Simulation summary

Compound & Symmetry & Method & Result \\
\hline
Cs$_{2}$Ca$_{2}$TeO$_{6}$ & C2/m, #12 & r²SCAN & unit cell volume 410.5 Å³; number of formula units Z 2; volume per atom 18.66 Å³ \\
Pb$_{3}$S$_{2}$Te & C2/c, #15 & optPBE-vdW & volume of the unit cell 725.5 Å³; number of atoms in the cell 24 \\
Sc2ZrO & P63/mmc & r²SCAN & cell volume (8 atoms) 139.1 Å³ \\
YAgTe2 & P-3m1 & PET-OMat-S (machine-learned potential) & unit-cell volume (Z = 1) 116.0 Å³ \\